First-principles data

[r2SCAN+rVV10] tetragonal Ag2Br4Sn (I4/mmm): unit cell volume = 387.9 Å³, number of formula units Z = 2
[WC] tetragonal Al2Ga3InN6 (P-4m2): unit cell volume (12 atoms) = 143.0 Å³
[r2SCAN meta-GGA] hexagonal AsLuPt (P6_3/mmc): unit cell volume (12 atoms) = 231.2 Å³, volume per atom = 19.27 Å³
[DFT (PBE)] orthorhombic Al2AsGaP2 (Imm2): cell volume = 260.9 Å³, number of atoms in the cell = 12, volume per atom = 21.74 Å³
[r2SCAN meta-GGA] hexagonal AlMg2Ru (P6_3/mmc): unit cell volume = 139.7 Å³, number of formula units Z = 2, volume per atom = 17.46 Å³
[BEEF-vdW] Ce3Ga3Ge2O10S3 (P-62c): unit-cell volume (42 atoms) = 682.5 Å³
[r2SCAN meta-GGA] rhombohedral Li4O8Sn3 (R-3m): conventional cell volume (hexagonal axes) = 510.3 Å³, number of formula units Z = 3, volume per atom = 11.34 Å³
[DFT (PBEsol)] hexagonal BaNi2Pd3 (P6/mmm): cell volume (Z = 1) = 102.3 Å³
[MACE-MPA-0 (machine-learned potential)] orthorhombic O4PtRh (Pmmm): cell volume V = 133.7 Å³, number of formula units Z = 2
[DFT (PBEsol)] A15 V3Sn (Pm-3n): conventional cell volume (8 atoms) = 117.7 Å³
[LAK] zinc-blende GaAs (F-43m): cell volume = 190.8 Å³, number of atoms in the cell = 8
[r2SCAN meta-GGA] KSb(PO4)2 (C2/m): unit cell volume = 339.6 Å³, number of formula units Z = 2
[r2SCAN+U+rVV10] trigonal Cl6FeMnTl (P312): cell volume (Z = 1) = 244.1 Å³, volume per atom = 27.12 Å³
[MACE-MPA-0 (machine-learned potential)] BaBiAsO6 (P312): cell volume V (9 atoms) = 146.0 Å³
[rev-vdW-DF2+U] tetragonal Al2BNdOs2 (P4/mmm): unit cell volume (Z = 1) = 100.6 Å³
[r2SCAN meta-GGA] cubic MgOSr3 (Pm-3m): volume of the unit cell (5 atoms) = 149.4 Å³
[DFT-LDA] rhombohedral Br5CuK4 (R3m) (remark: doubtful: it relaxed to a cell whose proportions differ from the given one's by over 8%): volume of the conventional unit cell (hexagonal axes) = 1056 Å³, number of atoms in the cell = 30, volume per atom = 35.20 Å³
[r2SCAN meta-GGA] Cu(OH)F (Pna21): unit-cell volume = 138.9 Å³, number of atoms in the cell = 16
[PBEsol+U+D3(BJ)-ATM] tetragonal lithium tetrabromozincate (P-42m): unit cell volume = 174.8 Å³, number of formula units Z = 1, volume per atom = 24.97 Å³
[r2SCAN meta-GGA] monoclinic Ag5AuPd12 (C2/m): cell volume V = 564.1 Å³, number of atoms in the cell = 36, volume per atom = 15.67 Å³
[r2SCAN meta-GGA] KTaF6 (P42/mcm): volume of the unit cell (16 atoms) = 268.2 Å³, volume per atom = 16.76 Å³
[MS0] tetragonal BaPtSnZn2 (I4mm): unit cell volume = 229.6 Å³, number of formula units Z = 2, volume per atom = 22.96 Å³
[r2SCAN meta-GGA] monoclinic iron distannide (C2/m): unit cell volume (12 atoms) = 256.1 Å³, volume per atom = 21.34 Å³
[r2SCAN meta-GGA] monoclinic Pt2SY6 (P2_1/c): cell volume (Z = 2) = 475.4 Å³